With DFT (r2SCAN), we obtain for Pd5As in C2/m a nearest-neighbour bond length d(Pd–As) of 2.46 Å. With hybrid DFT (HSE06), we obtain for the (001) surface plane of YCuS2 in P212121, No. 19 (terminated by S over YCu, from the bulk band edges) a surface EA of 4.19 eV. With hybrid DFT (HSE06), we obtain for a V_O center in orthorhombic lanthanum yttrium oxide in Pnma, No. 62 (crystallographic site 8d, x/a = 0.19, y/b = 0.57, z/c = 0.69) (remark: further charges may be stable) a (-1/-2) CTL above the VBM of 5.56 eV and a (-1/-2) CTL below the CBM of 0.77 eV. Calculations on La2YPd2AgIn3 in Amm2, No. 38 with DFT (r2SCAN) yield a shear modulus μ of 26.6 GPa, an elastic modulus (E) of 71.8 GPa, a Poisson ratio (ν) of 0.35, a density of 7.96 g/cm^3, a bulk modulus of 78.9 GPa and an elastic anisotropy index Aᵁ of 2.0. Calculations on LaCu2Al10 in Fmmm, No. 69 with DFT (r2SCAN) yield a ρλ figure of merit along the worst transport axis of 16.8 ×10⁻¹⁶ Ω m². Calculations on Na3Tb3ZrS8 in R-3m, No. 166 with r2SCAN shifted to the HSE06 gap (remark: 4f levels left out) yield a calculated absorption edge offset above Eg of 0.22 eV, a lowest photon energy with direct absorption coefficient α_dir ≥ 10 μm⁻¹ of 3.54 eV, a direct optical absorption coefficient α at λ = 589 nm of 0.00 per μm and a limiting efficiency of a 0.5-micrometre-thick solar cell based on the direct absorption spectrum of 5.0 %. Calculations on TaTi2Mo9 in Immm, No. 71 with PET-OMat-S (machine-learned potential) yield a compression modulus of 220 GPa. With r2SCAN+U, we obtain for Ni3Mn2V(PO4)6 in R3 a V atomic magnetic moment μ(V) of 0.07 μB.